DFT results

Task: estimate the HSE result for the (110) surface plane of intermetallic Ti₅Pd (space group P4/mmm, tetragonal) (4.1 Å thick layer) (remark: doubtful: it includes the strain energy of another functional's geometry).
Answer: surface energy γ 1.8 J/m²

Task: estimate the r²SCAN result for intermetallic Ta₂Nb₃Bi (space group Amm2, orthorhombic).
Answer: mass density 12.38 g/cm³, average nearest-neighbor distance 2.862 Å, lattice parameter a 3.554 Å, lattice constant b 4.652 Å, cell parameter along the c axis 13.79 Å and mean separation ⟨d⟩ between niobium and its 8 closest neighbors 2.905 Å

Task: estimate the HSE result for Cs3NbOS3 (space group R3m).
Answer: theoretical smallest direct band-gap energy Eg,dir 3.74 eV and theoretical fundamental gap including spin–orbit effects 3.73 eV

Q: What does G0W0+BSE give for Rb₂SBr₄ (space group I4/mmm, tetragonal) (under +4.5% shear between [100] and [001])?
A: The EB of the lowest-lying direct exciton is 2.040 eV.